Simulation summary

* MoAg40Au15 [P1]: r2SCAN B0 114 GPa
* PuSe6Tl3Y2 [C2/m]: r2SCAN+rVV10 avg. Bader charge (Tl) 0.57 e, avg. Bader charge (Y) 1.95 e, avg. Bader charge (Pu) 1.72 e, avg. Bader charge (Se) -1.22 e
* Hf2Mn3V [R-3m]: r2SCAN magnetic moment per atom 0.63 μB per atom
* AlNi2Zn [P4/mmm]: r2SCAN resistivity at 300 K with current parallel to a 7.7 μΩ cm, electrical resistivity along the c axis at 300 K 8.2 μΩ cm
* CoIrRuW [Pmmm]: WC density of electronic states g(E) within roughly 0.2 eV on either side of the Fermi level 0.521 states/eV per atom, average vF 4.746 10⁵ m/s
* SiSeS [I212121]: vdW-DF3-opt1 (remark: doubtful: it includes the strain energy of another functional's geometry) SiS2–SiSe2 mixing energy (I-42d endmembers as reference) 6.760 meV/atom
* BaSnTeO6 [P-31c]: r2SCAN phonon free energy at 50 K 67 meV/atom, phonon free energy at 100 K 65 meV/atom, phonon free energy at 200 K 54 meV/atom, phonon free energy at 298 K 37 meV/atom, phonon free energy at 600 K -54 meV/atom, phonon free energy at 1000 K -229 meV/atom
* Na2Pr4O2Cl9 [P21/m]: r2SCAN non-4f contribution to the total magnetic moment 1 μB per formula unit, magnetization excluding 4f moments 0.027 T
* ZrRhIrGa [I-4m2]: r2SCAN real part ε1 of the complex permittivity for 633 nm light 16, imaginary permittivity ε″ at 633 nm 18
* AgBi2O8Ru [Cmmm], T/K = 300: r2SCAN percentage ratio of third-order to harmonic forces under classical thermal sampling 17, 4ph percentage of the scattering rate of heat-carrying modes 8, off-diagonal contribution to lattice thermal conductivity in percent 5
* AuHfZr [P4/mmm]: r2SCAN elastic tensor component C11 210 GPa, elastic tensor component C12 80.1 GPa, elastic tensor component C13 115 GPa, elastic tensor component C33 175 GPa, elastic tensor component C44 77.4 GPa, elastic tensor component C66 46.0 GPa
* Y4NiZn3 [P4/mmm]: r2SCAN PDOS(EF) of yttrium 4d orbitals per eV per atom of Y 1.01, PDOS(EF) of nickel 3d orbitals per eV per atom of Ni 0.37, PDOS(EF) of zinc 3d orbitals per eV per atom of Zn 0.019
* CdNd [Pm-3m]: r2SCAN (remark: metallic, and in good metals electrons carry most of the heat) B/G ratio 2.57, longitudinal sound velocity 3.24 km s⁻¹, transverse elastic wave velocity vt 1.64 km s⁻¹, Debye sound velocity vD 1.84 km s⁻¹, characteristic Debye temperature Θ 180 K, amorphous limit of the lattice thermal conductivity 0.39 W/mK
* Ba3O5Ti(101) surface [I4/mcm], outermost layer half a plane of O, subsurface O and Ba: r2SCAN shift of the outer O atoms toward the vacuum, relative to the slab midplane -0.50 Å
* InLa4Ni [P2_1/m]: r2SCAN formation energy from the elements -0.33 eV per atom
* B2Ir2RhSc [Cmmm]: r2SCAN EFG Vzz (Sc) -0.39 ×10²¹ V/m², Sc quadrupolar asymmetry parameter ηQ 0.70, size of the Sc NMR quadrupolar coupling CQ 2.10 MHz, maximum scandium nuclear quadrupole resonance (NQR) frequency 0.426 MHz, EFG Vzz (Rh) 1.59 ×10²¹ V/m²
* Br4Cl3STa3 [P3m1]: r2SCAN+rVV10 E above hull 0.0 meV/atom, atomisation energy per atom 4.76 eV per atom, ρ 6.35 g/cm3, formation energy with SOC -1.299 eV per atom
* Au2Ge4HfZr [P4mm]: r2SCAN DOS at the Fermi level 0.38 per eV per atom
* Fe6GaMn [P-6m2]: r2SCAN interband imaginary permittivity ε″ at 0.5 eV 65, interband imaginary permittivity ε″ at 0.75 eV 54, interband imaginary permittivity ε″ at 1 eV 41, interband imaginary permittivity ε″ at 1.25 eV 37, interband imaginary permittivity ε″ at 1.5 eV 30, interband imaginary permittivity ε″ at 2 eV 33
* MnNb4O12 [P1]: r2SCAN+U elastic tensor component C45 1.1 GPa, elastic tensor component C46 -2.3 GPa, elastic tensor component C56 -4.8 GPa
* Bi2OS2 [P4/nmm], applied [001]–[100] shear of +2.25%: HSE06+D3 lowest zone-centre optic mode frequency (negative when imaginary) 23.48 cm^-1
* Br5Cs2OTc [I4mm]: r2SCAN+rVV10 formation energy from the elements -1.37 eV per atom
* AtLuTe [Pmmn]: r2SCAN+rVV10 occupied Te 5p band center relative to the valence band maximum -2.11 eV, At 6p PDOS per atom integrated over occupied states 5.2, occupied At 6p band center relative to the valence band maximum -2.09 eV
* Ag2GeS2Te [Cc]: r2SCAN G 13 GPa, modulus of elasticity 37 GPa